First-principles data

## FeNi2Zn (No. 65)
r²SCAN results
unit cell volume (8 atoms): 92.24 Å³
volume per atom: 11.53 Å³

## InGaP2 (P3m1)
MACE-MPA-0 (machine-learned potential) results
unit cell volume: 95.35 Å³
number of atoms in the cell: 4

## LiHf2S3 (No. 70)
r²SCAN results
unit cell volume: 1619 Å³
number of formula units Z: 16

## Nb2Mo2Mn8InAlSn2 (No. 123)
r2SCAN+rVV10 results
unit cell volume: 252.6 Å³
number of formula units Z: 1

## rock-salt MgTe
LDA results
unit cell volume (8 atoms): 199.1 Å³

## FrTiVF6 (No. 74)
r2SCAN+U results
unit cell volume (Z = 4): 601.9 Å³

## BaB2SiO6 (No. 148)
PET-MAD-S 1.6 (machine-learned potential) results
unit cell volume (hexagonal axes): 330.8 Å³
number of formula units Z: 3
volume per atom: 11.03 Å³

## BaLaAu4 (No. 119)
r²SCAN results
unit cell volume: 323.2 Å³
number of formula units Z: 2

## Ti5Co4Al (P4/mmm)
r²SCAN results
remark: doubtful: it relaxed to a cell whose proportions differ from the given one's by over 8%
unit cell volume: 139.1 Å³
number of formula units Z: 1

## Hf3Se4Te2 (No. 12)
r2SCAN+D3(BJ) results
unit cell volume (Z = 2): 494.0 Å³
volume per atom: 27.44 Å³

## TaNiSi2 (No. 31)
PET-OMat-S (machine-learned potential) results
unit cell volume: 107.2 Å³
number of formula units Z: 2

## FeSi-type AlPt
PBEsol results
unit cell volume: 115.3 Å³
number of atoms in the cell: 8

## AgIn4 (No. 12)
PBEsol results
unit cell volume: 233.5 Å³
number of formula units Z: 2

## YRu3AlSn (No. 187)
PET-OMat-S (machine-learned potential) results
unit cell volume: 110.5 Å³
number of atoms in the cell: 6

## KNaLa2Br8 (No. 10)
r2SCAN+rVV10 results
unit cell volume (12 atoms): 435.2 Å³
volume per atom: 36.27 Å³

## CsPbI3 (No. 63)
AM05 results
unit cell volume: 898.4 Å³
number of atoms in the cell: 20